Within PBEsol+DMFT at 600 K with a fixed double counting, NiPdSn2 (P-3m1, no. 164) is found to have a minimum of the magnetic-ion character at the VBM and at the CBM (DMFT, 0 if gapless or if the gap is set by a wide band) of 0.00 % and an electronic heat capacity coefficient by DMFT of 5.64 mJ/(mol K²).